Computed values

We ran PBEsol, harmonic on MgSnO<sub>2</sub>F<sub>2</sub> (Pmma, orthorhombic) (element: Sn) and found that its softest optical mode frequency at q = 0 in GGA-PBEsol (negative if unstable) is 54 1/cm, its PBEsol maximum zone-center phonon frequency without the nonanalytic term is 753 1/cm, its lowest cell-doubling zone-boundary phonon frequency from PBEsol (imaginary frequencies given as negative) is 23 1/cm, its largest imaginary phonon frequency from PBEsol (shown as negative, 0 if none) is 0 1/cm, its maximum phonon frequency (PBEsol) is 754 1/cm and its mean vibrational frequency calculated with the PBEsol functional is 335 1/cm.